Computed values

(10-1)-oriented double perovskite Ca3TeO6 surface, terminated by O over O, O and Ca, from the bulk band edges by r2SCAN -> surface electron affinity 2.26 eV
lanthanum oxide LaO2 in P-1, triclinic by r2SCAN+SOC -> density of states within about 0.2 eV of the Fermi level 0.768 states/eV per atom
Y-Mg-Zn compound Y3MgZn in Cmcm, orthorhombic by r2SCAN -> mean Bader charge (Y) 0.94 e, mean Bader charge (Mg) -0.69 e, mean Bader charge (Zn) -1.97 e
BaAlGe in P63/mmc, La substituting for Ba (site 1 of 2), 1 in 16 by r2SCAN -> lattice constant a 4.346 Å, lattice constant c 20.64 Å, mean distance from the doped site to its 12 nearest neighbours 3.485 Å, change in volume per atom -1.107 %
C22H8F8 in P-1, O on F's site, site 2i at 0.24 0.8 0.23, in the growth that favours it most by r2SCAN+rVV10 with HSE06 band edges -> formation energy with Fermi level at valence band top (charge +1) 1.38 eV, formation energy with Fermi level at valence band top (charge 0) 0.57 eV, formation energy with Fermi level at valence band top (charge -1) 2.24 eV
manganese vanadium sulfide Mn2VS6 in C2/m, monoclinic by r2SCAN+rVV10 -> density 3.59 g/cm³
Al2O3(100) [C2/m]/InSb(100) [F-43m] by r2SCAN+rVV10 -> work of separation 0.32 J/m², shortest distance across 2.57 Å, interface dipole -0.76 eV
gallium protactinium bromide GaPaBr6 in C2/m, monoclinic by r2SCAN+rVV10 -> nearest neighbours (Pa–Br) 2.70 Å, nearest neighbours (Ga–Br) 3.02 Å